DFT results

DFT-PBE gives Mg2Y3Lu (#5) a unit-cell volume (12 atoms) of 351.3 Å³ and a volume per atom of 29.28 Å³.

DFT-r2SCAN gives Ag2HfGeO5 (#62) a volume of the conventional unit cell of 439.9 Å³ and a number of atoms in the cell of 36.

HSE06+D3(BJ) predicts that HfTiS6 (Pm) has a volume of the unit cell of 147.8 Å³ and a number of formula units Z of 1.

DFT-r2SCAN gives Pd5Al7 (I4mm) a conventional cell volume of 397.8 Å³ and a number of formula units Z of 2.

r²SCAN+U gives Fe17Ti6O32 (#1) a unit cell volume of 619.9 Å³ and a number of formula units Z of 1.

DFT-r2SCAN predicts that IrCo2Ni2 (#85) has a unit cell volume of 231.1 Å³, a number of formula units Z of 4 and a volume per atom of 11.55 Å³.

optB88-vdW predicts that AgInBr2 (#164) has a cell volume V of 116.8 Å³ and a number of formula units Z of 1.

DFT-PBEsol gives Ir4Co (I4/m) a unit cell volume (Z = 2) of 133.7 Å³.

Stillinger-Weber (force field) predicts that Cd2HgZnSe3S (#25) has a unit cell volume of 205.5 Å³ and a number of atoms in the cell of 8.

WC gives SnCdS2 (#164) a unit cell volume (4 atoms) of 88.17 Å³ and a volume per atom of 22.04 Å³.

vdW-DF2 gives RbBiSe2 (#166) a volume of the unit cell (hexagonal axes, Z = 3) of 428.7 Å³ and a volume per atom of 35.73 Å³.

PET-OMat-S+D3(BJ) (machine-learned potential) predicts that GaBAsSb (#24) has a cell volume (Z = 4) of 322.8 Å³.